1. trigonal CaMg2As2(0001)/orthorhombic MoO3(100) interface: r²SCAN+rVV10 with HSE06 band edges valence-band offset (CaMg2As2 minus MoO3) 2.81 eV, conduction-band offset (CaMg2As2 minus MoO3) 1.45 eV
2. Cmc21 ZrGeTe4(010) on R-3m Bi2Se3(0001): r²SCAN+rVV10 with HSE06 band edges valence-band offset (ZrGeTe4 minus Bi2Se3) 0.972 eV, conduction-band offset (ZrGeTe4 minus Bi2Se3) 1.39 eV
3. monoclinic Nb2O5(100)/monoclinic TiS3(001) interface: r²SCAN+rVV10 with HSE06 band edges valence-band offset (Nb2O5 minus TiS3) -2.19 eV, conduction-band offset (Nb2O5 minus TiS3) 0.831 eV
4. monoclinic ScAl3N4(010) [wurtzite (11-20)]/orthorhombic GeS(001) interface: r²SCAN+rVV10 with HSE06 band edges valence-band offset (ScAl3N4 minus GeS) -1.62 eV, conduction-band offset (ScAl3N4 minus GeS) 1.74 eV
5. hexagonal WSe2(0001)/orthorhombic InGaN2(010) [wurtzite (10-10)] interface: r²SCAN+rVV10 with HSE06 band edges valence-band offset (WSe2 minus InGaN2) 0.264 eV, conduction-band offset (WSe2 minus InGaN2) 0.0850 eV
6. F-43m GaAs(110) on Fm-3m CaF2(110): r²SCAN+rVV10 with HSE06 band edges valence-band offset (GaAs minus CaF2) 6.35 eV, conduction-band offset (GaAs minus CaF2) -1.84 eV
7. cubic CaS(100)/X1-La2SiO5(10-1) interface: r²SCAN+rVV10 with HSE06 band edges valence-band offset (CaS minus La2SiO5) 1.75 eV, conduction-band offset (CaS minus La2SiO5) -1.09 eV
8. Pnma GeS(100) on I4/mmm Tb2O2Te(101): r²SCAN+rVV10 with HSE06 band edges (remark: 4f levels left out) valence-band offset (GeS minus Tb2O2Te) -0.563 eV, conduction-band offset (GeS minus Tb2O2Te) -0.639 eV
9. P21/m V2O5(001) on Pnma MoO3(100): r²SCAN+rVV10 with HSE06 band edges valence-band offset (V2O5 minus MoO3) -0.292 eV, conduction-band offset (V2O5 minus MoO3) -0.662 eV
10. Pnma CaTiO3(010) on P42/nmc HfO2(100): r²SCAN+rVV10 with HSE06 band edges valence-band offset (CaTiO3 minus HfO2) 0.42 eV, conduction-band offset (CaTiO3 minus HfO2) -1.96 eV
11. rhombohedral Ba2NF(01-12)/trigonal CaMg2Bi2(0001) interface, coincidence cell 2: r²SCAN+rVV10 with HSE06 band edges valence-band offset (Ba2NF minus CaMg2Bi2) -0.265 eV, conduction-band offset (Ba2NF minus CaMg2Bi2) 1.00 eV
12. Fm-3m KBr(110) on Pnma SnSe(100): r²SCAN+rVV10 with HSE06 band edges valence-band offset (KBr minus SnSe) -2.23 eV, conduction-band offset (KBr minus SnSe) 2.31 eV
13. tetragonal K2MgH4(001)/TiO2(100) (P4_2/mnm) interface: r²SCAN+rVV10 with HSE06 band edges valence-band offset (K2MgH4 minus TiO2) 2.52 eV, conduction-band offset (K2MgH4 minus TiO2) 3.75 eV
14. rhombohedral BiAlO3(11-20)/SiC(110) (F-43m) interface: r²SCAN+rVV10 with HSE06 band edges valence-band offset (BiAlO3 minus SiC) -1.90 eV
15. tetragonal MgH2(101)/monoclinic Te2O5(001) interface, coincidence cell 2: r²SCAN+rVV10 with HSE06 band edges valence-band offset (MgH2 minus Te2O5) 0.631 eV, conduction-band offset (MgH2 minus Te2O5) 2.18 eV
16. rhombohedral Sb2TeSe2(0001)/monoclinic As2Te3(001) interface: r²SCAN+rVV10 with HSE06 band edges valence-band offset (Sb2TeSe2 minus As2Te3) -0.28 eV
17. cubic C(110)/orthorhombic Ag2SeO4(011) interface: r²SCAN+rVV10 with HSE06 band edges valence-band offset (C minus Ag2SeO4) 0.345 eV, conduction-band offset (C minus Ag2SeO4) 3.62 eV
18. tetragonal SnO2(100)/trigonal CaZn2P2(10-11) interface: r²SCAN+rVV10 with HSE06 band edges valence-band offset (SnO2 minus CaZn2P2) -3.47 eV, conduction-band offset (SnO2 minus CaZn2P2) -2.12 eV
19. trigonal MgI2(0001)/trigonal CaMg2As2(0001) interface: r²SCAN+rVV10 with HSE06 band edges valence-band offset (MgI2 minus CaMg2As2) -3.58 eV, conduction-band offset (MgI2 minus CaMg2As2) -1.28 eV
20. orthorhombic NdRhO3(001)/cubic GaAs(110) interface: r²SCAN+rVV10 with HSE06 band edges (remark: 4f levels left out) valence-band offset (NdRhO3 minus GaAs) -1.09 eV, conduction-band offset (NdRhO3 minus GaAs) -0.131 eV